{"formula": "dhcp Al", "sg": "P63/mmc", "xc": "r2SCAN", "interband part of Im ε(ω) at a photon energy of 3 eV": 5.8, "interband part of Im ε(ω) at a photon energy of 5 eV": 1.2}
{"formula": "Ag1 Ba1 La2", "sg": "No. 99", "xc": "r2SCAN", "interband part of Im ε(ω) at a photon energy of 3 eV": 7.2, "interband part of Im ε(ω) at a photon energy of 5 eV": 3.5}